{"compound": "SrPb2Te3", "space_group": "P-3m1", "method": "rSCAN", "volume of the conventional unit cell (Z = 1) [Å³]": 216.6}
{"compound": "CePbAl2O6", "space_group": "R32", "method": "SevenNet-l3i5 (machine-learned potential)", "conventional cell volume (hexagonal axes) [Å³]": 332.3, "number of atoms in the cell": 30}
{"compound": "Cd2Zn3S3Te2", "space_group": "R3m", "method": "SG4", "volume of the conventional unit cell (hexagonal axes, 30 atoms) [Å³]": 741.0, "volume per atom [Å³]": 24.70}
{"compound": "(C2H6SBr)2(TeBr6)", "space_group": "P2_1/c", "method": "r2SCAN+D4", "unit cell volume [Å³]": 1038, "number of atoms in the cell": 54}
{"compound": "LiMn2(PO4)2", "space_group": "P1", "method": "r2SCAN+U", "unit cell volume [Å³]": 139.5, "number of formula units Z": 1}
{"compound": "CaSnTe2", "space_group": "P4/mmm", "method": "r2SCAN+rVV10", "unit-cell volume (Z = 1) [Å³]": 128.2}
{"compound": "LaPtAu", "space_group": "Pmma", "method": "r2SCAN+rVV10", "volume of the unit cell [Å³]": 275.8, "number of formula units Z": 4}
{"compound": "Cd2SSe", "space_group": "C2/m", "method": "r²SCAN", "unit cell volume [Å³]": 173.4, "number of formula units Z": 2}
{"compound": "Pd7Al", "space_group": "I4/mmm", "method": "EAM (force field)", "cell volume (16 atoms) [Å³]": 239.0}
{"compound": "2H-AuAlO2", "space_group": "P63/mmc", "method": "MACE-MPA-0 (machine-learned potential)", "unit cell volume (8 atoms) [Å³]": 92.28, "volume per atom [Å³]": 11.54}
{"compound": "Zr3Os3BeSi2", "space_group": "P-62m", "method": "r²SCAN", "unit cell volume (9 atoms) [Å³]": 136.9, "volume per atom [Å³]": 15.21}
{"compound": "CaRu2Se5", "space_group": "Pmmn", "method": "r²SCAN", "volume of the unit cell [Å³]": 350.1, "number of atoms in the cell": 16}
{"compound": "rock-salt CdS", "space_group": "Fm-3m", "method": "r²SCAN", "unit cell volume (8 atoms) [Å³]": 162.7, "volume per atom [Å³]": 20.34}
{"compound": "Hf3ZrS8", "space_group": "P2/m", "method": "PBE+D3(BJ)", "volume of the unit cell [Å³]": 259.9, "number of formula units Z": 1, "volume per atom [Å³]": 21.66}
{"compound": "stannite Cu2HgGeTe4", "method": "PET-OMAD-S (machine-learned potential)", "unit cell volume (16 atoms) [Å³]": 450.9}
{"compound": "BN", "space_group": "F-43m", "method": "PET-OMat-S (machine-learned potential)", "cell volume V [Å³]": 47.52, "number of atoms in the cell": 8}